Task: estimate the r²SCAN result for Cu1 Ge2 P3 (Cc).
Answer: unit cell volume 458.6 Å³ and number of atoms in the cell 24

Q: What does PBEsol give for Ag2 Cu4 Ni1 (I4mm)?
A: The unit cell volume (14 atoms) is 178.1 Å³.

Task: estimate the r²SCAN result for Cs3 Nd1 O6 Sb2 (P-3m1).
Answer: unit cell volume 277.8 Å³ and number of formula units Z 1

Q: What does r²SCAN give for Ge2 Np1 Pd2 (P4/nmm)?
A: The unit cell volume is 187.7 Å³, the number of atoms in the cell is 10 and the volume per atom is 18.77 Å³.

Task: estimate the LDA result for Co1 Cr1 Si1 (P63/mmc) (remark: doubtful).
Answer: unit cell volume 63.73 Å³ and number of atoms in the cell 6

Q: What does optB88-vdW give for Cu6SnGa (Pmm2)?
A: The unit cell volume (Z = 1) is 113.6 Å³.

Task: estimate the PET-OMAD-S (machine-learned potential) result for Ti4C (I41/amd).
Answer: unit cell volume 279.1 Å³ and number of atoms in the cell 20

Task: estimate the vdW-DF-cx result for B1 calcium sulphide.
Answer: unit cell volume (8 atoms) 179.8 Å³

Q: What does PBEsol give for C2 Ta1 Ti1 (P-6m2)?
A: The unit cell volume is 49.52 Å³ and the number of atoms in the cell is 4.

Task: estimate the LDA result for ZrCr4N5 (I4/mmm).
Answer: unit cell volume 179.7 Å³ and number of atoms in the cell 20

Q: What does r²SCAN give for cesium tetrabromogallate (CsGaBr4) (Pnma)?
A: The unit cell volume (24 atoms) is 936.1 Å³.

Q: What does PBE give for F7 Rb1 W1 (R3)?
A: The unit cell volume (hexagonal axes) is 467.6 Å³ and the number of formula units Z is 3.

Task: estimate the SevenNet-l3i5 (machine-learned potential) result for tin(IV) selenide (SnSe2) (I-42d).
Answer: unit cell volume (Z = 4) 412.0 Å³

Q: What does PET-MAD-S 1.6+D3(BJ) (machine-learned potential) give for zincblende gallium antimonide (F-43m)?
A: The unit cell volume (Z = 4) is 227.2 Å³.

Task: estimate the LAK result for covellite copper monosulfide (P63/mmc).
Answer: unit cell volume 214.0 Å³ and number of atoms in the cell 12

Task: estimate the r²SCAN result for Ir1 La2 Ni3 Sb4 (P-4m2).
Answer: unit cell volume (Z = 1) 206.9 Å³